DFT results

crystal & symmetry & case & functional & remark & result & experiment \\
\hline
CaSe$_{2}$Sr & P4/mmm, No. 123 & - & r²SCAN+rVV10 & - & n-type DOS effective mass 0.99 m₀; 300 K effective density of conduction-band states N$_{C}$ 2.5e+19 cm⁻³; energy separation between the two lowest conduction bands 0.00 eV; hole mass 0.78 m₀; density-of-states mass m$_{d}$* for holes 1.6 m₀; VB effective density of states at 300 K 4.9e+19 cm⁻³ & - \\
Ca2Al2Sn2O9 & Pbcn & La on Ca's site, in the growth that favours it most & r²SCAN with HSE06 band edges & further charges may be stable & formation energy (E$_{F}$ = E$_{g}$/2) -0.59 eV & - \\
Al$_{7}$Ga$_{8}$Mg$_{7}$MnO$_{32}$Sc & P1, No. 1 & - & r2SCAN & - & ΔE vs. competing phases 18 meV/atom & - \\
Ni$_{3}$Pt$_{12}$Ru & P4/mmm, No. 123 & - & r2SCAN & - & density of states at the Fermi energy 1.19 per eV per atom & - \\
CuRbS$_{3}$U & Cmcm, No. 63 & - & r2SCAN & - & distance between the nearest copper and sulfur atoms 2.29 Å; distance between the nearest uranium and sulfur atoms 2.71 Å; distance between the nearest rubidium and sulfur atoms 3.37 Å & - \\
gamma-lithium iron(III) oxide & - & - & r²SCAN+U and HSE06 & - & ion-clamped dielectric constant 5.06; lattice contribution to the static dielectric constant 23.1; index of refraction (n) 2.25; birefringence 0.134; normal-incidence reflectivity from ε$_{∞}$ 0.148; electronic polarizability α$_{e}$ 4.91 Å³ per formula unit & LiFeO2 (phase not stated): refractive index = 2.14 (at 589 nm) \\
AuCoSn$_{2}$ & P$\bar{3}$m1, No. 164 & - & r2SCAN & - & mass density 10.6 g/cm^3 & - \\
BeMgP$_{4}$Sn$_{2}$ & I$\bar{4}$, No. 82 & Al replacing Be ($\mathrm{Al_{Be}}$), Δμ at the growth limit of lowest defect ΔH$_{f}$ & r²SCAN with HSE06 band edges & further charges may be stable & formation energy (E$_{F}$ = E$_{g}$/2) 0.03 eV & - \\